Computed values

* Ti5ON4 (space group R-3m): r²SCAN Allen-Dynes logarithmic average frequency ωln calculated with the r2SCAN functional 22.7 meV, London magnetic penetration depth of the defect-free crystal 49 nm, coherence length ξ of the defect-free superconductor calculated with the r2SCAN functional 11 nm, relative spread of the superconducting gap Δk across the Fermi surface in r2SCAN 37 %, r2SCAN-calculated λ × mean-squared phonon energy 1397 meV²
* Mn5WTe8 (space group C2): r2SCAN+rVV10 (remark: the magnetic order is undecided) largest atomic magnetic moment 4.29 μ_B, saturation magnetization 0.39 T, magnitude of the spin polarization at the Fermi level 100 %, energy of the lowest non-ferromagnetic order relative to the ferromagnetic state -20 meV per magnetic atom
* lithium beryllium antimonide LiBeSb (space group F-43m): r²SCAN ρ_calc 4.17 g/cc, decomposition energy ΔEd (compound minus competing phases) 101 meV/atom, crystal binding energy relative to isolated atoms 2.88 eV/atom
* cesium strontium iodide CsSrI3 (space group Pm-3m): HSE06 calculated smallest valence-to-conduction band separation at the same k-point 4.91 eV